First-principles data

r²SCAN predicts that fct CoPt(101) (remark: on (101), O next to Co, H to Co and Pt) has an energy of H2O's fragments side by side in r2SCAN of -0.60 eV.